Calculated properties

r²SCAN run on MgZr3N (#47) finished: magnitude of e²qQ/h at the N site = 0.934 MHz, N NQR frequency ν_NQR (highest line) = 0.775 MHz
r²SCAN run on CaMgNi (#189) finished: magnitude of e²qQ/h at the Mg site = 3.04 MHz, Mg NQR frequency ν_NQR (highest line) = 0.884 MHz